First-principles data

| crystal | symmetry | theory | volume per atom [Å3/atom] |
|---|---|---|---|
| orthorhombic MgCd2Hg2Te5 | Imm2 | GGA-PBEsol | 34.1 |
| hexagonal AuZn5 | P-62m | r²SCAN | 14.5 |
| monoclinic Ga2Al2As3Sb | C2 | GFN1-xTB (tight binding) | 23.9 |
| tetragonal ScMgSb | P4/nmm | r²SCAN | 23.1 |